At the PBE0 level, F<sub>i</sub>-H<sub>i</sub> in monoclinic HfO<sub>2</sub> (space group P2<sub>1</sub>/c) (remark: F_i–H_i can rearrange into a lower defect; the host may rearrange around F_i(0); F_i can rearrange into a lower defect) shows a binding energy (positive if they attract) (F_i(0) + H_i(+1) → F_i–H_i(+1)) of 0.37 eV. According to DFT-HSE06, C on N's site next to C on N's site in wurtzite AlN (space group P63mc) (remark: C_N–C_N(+4) may not be converged) has a binding energy (positive if they attract) (C_N(+1) + C_N(+3) → C_N–C_N(+4)) of 3.64 eV. At the DFT-r2SCAN level, Ga<sub>Al</sub>-Zn<sub>Al</sub> in sapphire (Al<sub>2</sub>O<sub>3</sub>) (remark: some electrons of Ga_Al–Zn_Al(-3) may be the host's own; some electrons of Ga_Al(-2) may be the host's own) shows a binding energy (positive if they attract) (Ga_Al(-2) + Zn_Al(-1) → Ga_Al–Zn_Al(-3)) of -0.72 eV. According to DFT-HSE06, Si on Hf's site next to a vacancy of Zr in HfZrO4 (space group Pc) (an ordered alloy) (remark: Si_Hf–v_Zr(0) can rearrange into a lower defect; the host may rearrange around Si_Hf–v_Zr(0); Si_Hf–v_Zr can rearrange into a lower defect; v_Zr(0) can rearrange into a lower defect; the host may rearrange around v_Zr(0); v_Zr can rearrange into a lower defect) has a binding energy (positive if they attract) (Si_Hf(0) + v_Zr(0) → Si_Hf–v_Zr(0)) of 0.76 eV. At the PBE0 level, Ca<sub>Y</sub>-Si<sub>Y</sub> in cubic Y<sub>2</sub>O<sub>3</sub> (remark: the host may rearrange around Ca_Y–Si_Y(+2)) shows a binding energy (positive if they attract) (Ca_Y(0) + Si_Y(+2) → Ca_Y–Si_Y(+2)) of 0.92 eV. At the DFT-HSE06 level, C<sub>N</sub>-V<sub>N</sub> in β-Si<sub>3</sub>N<sub>4</sub> (space group P6<sub>3</sub>/m) shows a binding energy (positive if they attract) (C_N(+1) + v_N(+1) → C_N–v_N(+2)) of 0.25 eV, a binding energy (positive if they attract) (C_N(-1) + v_N(+1) → C_N–v_N(0)) of 1.23 eV, a binding energy (positive if they attract) (C_N(-1) + v_N(0) → C_N–v_N(-1)) of 0.56 eV, a binding energy (positive if they attract) (C_N(-1) + v_N(-1) → C_N–v_N(-2)) of -0.20 eV and a binding energy (positive if they attract) (C_N(-1) + v_N(-2) → C_N–v_N(-3)) of -0.77 eV. According to DFT-HSE06, Hf<sub>In</sub>-O<sub>i</sub> in bixbyite In<sub>2</sub>O<sub>3</sub> (space group Ia-3) has a binding energy (positive if they attract) (Hf_In(+1) + O_i(+1) → Hf_In–O_i(+2)) of -0.09 eV, a binding energy (positive if they attract) (Hf_In(+1) + O_i(0) → Hf_In–O_i(+1)) of 0.64 eV and a binding energy (positive if they attract) (Hf_In(+1) + O_i(-2) → Hf_In–O_i(-1)) of 1.43 eV. According to DFT-HSE06, Fe on Ga's site next to Sn on Ga's site in wurtzite GaN (space group P63mc) has a binding energy (positive if they attract) (Fe_Ga(0) + Sn_Ga(+1) → Fe_Ga–Sn_Ga(+1)) of 0.01 eV and a binding energy (positive if they attract) (Fe_Ga(-1) + Sn_Ga(+1) → Fe_Ga–Sn_Ga(0)) of 0.52 eV. At the DFT-HSE06 level, V<sub>Si</sub>-F<sub>i</sub> in 4H-SiC (remark: v_Si–F_i(+1) can rearrange into a lower defect; v_Si–F_i can rearrange into a lower defect; v_Si can rearrange into a lower defect) shows a binding energy (positive if they attract) (Fermi level at the valence band's top) of 3.63 eV. According to PBE0, Be<sub>Ga</sub>-Ti<sub>Ga</sub> in monoclinic Ga<sub>2</sub>O<sub>3</sub> (remark: the host may rearrange around Be_Ga–Ti_Ga(+2)) has a binding energy (positive if they attract) (Be_Ga(+1) + Ti_Ga(+1) → Be_Ga–Ti_Ga(+2)) of -0.17 eV. According to DFT-r2SCAN, C on N's site next to C on N's site in Si2N2O (space group Cmc21) has a binding energy (positive if they attract) (C_N(+1) + C_N(+1) → C_N–C_N(+2)) of 0.34 eV, a binding energy (positive if they attract) (C_N(0) + C_N(0) → C_N–C_N(0)) of -0.02 eV, a binding energy (positive if they attract) (C_N(-1) + C_N(0) → C_N–C_N(-1)) of 0.22 eV and a binding energy (positive if they attract) (C_N(-1) + C_N(-1) → C_N–C_N(-2)) of -0.82 eV. According to DFT-r2SCAN, Ca<sub>Zr</sub>-Y<sub>Zr</sub> in baddeleyite (ZrO<sub>2</sub>) (remark: the host may rearrange around Ca_Zr–Y_Zr(-1); the host may rearrange around Ca_Zr(0)) has a binding energy (positive if they attract) (Ca_Zr(0) + Y_Zr(-1) → Ca_Zr–Y_Zr(-1)) of 0.42 eV.